Simulation summary

Within DFT-r2SCAN, Pt2PdCa8 (Cm) is found to have a ρλ along the worst axis of 46.3 ×10⁻¹⁶ Ω m².
Mn23SbO48 (Cmmm) was studied in r²SCAN+U, where its ΔE_f equals -1.83 eV atom⁻¹.
Within DFT-r2SCAN, RaSO4 (Pnma) is found to have an electric field gradient V_zz at Ra of -13.8 ×10²¹ V/m², a η_Q(Ra) of 0.79, an electric field gradient V_zz at S of -0.90 ×10²¹ V/m², a η_Q(S) of 0.73, a magnitude of the S quadrupole coupling constant of 1.51 MHz and a highest S NQR frequency of 0.818 MHz.
the orthorhombic BaMgF4(010)/cubic BaSnO3(100) heterojunction, coincidence cell 3 was studied in r²SCAN+rVV10 with HSE06 band edges, where its valence band offset E_v(BaMgF4) − E_v(BaSnO3) equals -2.32 eV and its conduction band offset E_c(BaMgF4) − E_c(BaSnO3) equals 4.56 eV.
H-terminated diamond(110) contacted by Nb3Ga2 was studied in DFT-r2SCAN, where its interfacial energy γ equals 1.53 J m-2.
Pt8Fe2Mo (C2/m) was studied in DFT-r2SCAN, where its net spin moment equals 0.75 μ_B/atom.
Within DFT-r2SCAN, AgGa9Al2 (C2/m) is found to have a ΔE_f of 0.11 eV atom⁻¹.
Within DFT-HSE06, the H–vacancy complex (H_i–V_P) in gallium phosphide (remark: v_P–H_i can rearrange into a lower defect) is found to have a metastable (1+/2+) level relative to the valence band maximum of 1.06 eV, a metastable (1+/2+) level's depth below the conduction band minimum of 1.18 eV, a metastable (0/1+) level relative to the valence band maximum of 0.61 eV and a metastable donor ionization energy (0/1+) of 1.63 eV.
HfZrCTe (P-6m2) was studied in DFT-r2SCAN, where its average partial charge on hafnium by Bader partitioning equals 1.75 e, its average partial charge on zirconium by Bader partitioning equals 1.66 e, its average partial charge on carbon by Bader partitioning equals -2.25 e and its average partial charge on tellurium by Bader partitioning equals -1.16 e.
Within r²SCAN+rVV10 with HSE06 band edges, a vacancy on the S sublattice (V_S) in rock-salt barium sulfide (Fm-3m) (remark: further charges may be stable) is found to have an emission FWHM at 300 K for hole capture in charge state +1 of 0.44 eV.
the (100) Cr3Si-type triniobium aluminide surface (Nb-terminated, with Nb2Al beneath) was studied in DFT-r2SCAN, where its work function equals 3.69 eV.
Within HSEsol, Sr2BeSO6H2F2 (C2) is found to have a calculated E_g of 7.44 eV.
Within DFT-HSE06, Rh4TiMg2Ge (P4/mmm) is found to have a calculated E_g of 0.00 eV.
SrPtB2O6 (R-3) (calculated at 600 K) was studied in DFT-r2SCAN, where its cubic anharmonic force as a percentage of the harmonic force at classical thermal displacements equals 19, its percent 4-phonon contribution to τ⁻¹ of heat-carrying phonons equals 12 and its percentage contribution of tunneling to thermal conductivity equals 6.
Within DFT-r2SCAN, NaTlZnF6 (P-31c) is found to have a Zn–F nearest-neighbor distance of 2.03 Å, a Tl–F nearest-neighbor distance of 2.18 Å and a Na–F nearest-neighbor distance of 2.33 Å.
B2 potassium hydride (biaxially strained by +2.4% in the (001) plane, cell otherwise fixed) was studied in DFT-r2SCAN, where its calculated minimum direct band gap equals 4.134 eV.